Computed values

YSbI6 (No. 5) by r²SCAN+rVV10 → m*_DOS,h 3.2 m0, Nv at 300 K 1.4e+20 per cm³, energy separation between the two highest valence bands 0.34 eV
C12H6F2N2O4Zn (No. 43) by r²SCAN+rVV10 → m*_DOS,h 8.4 m0, Nv at 300 K 6.1e+20 per cm³, energy separation between the two highest valence bands 0.00 eV